First-principles data

r²SCAN with spin-orbit coupling run on Ge8 Ru1 Te2 in P-3m1 finished: E_inv (r2SCAN, negative for inverted bands) = -0.09 eV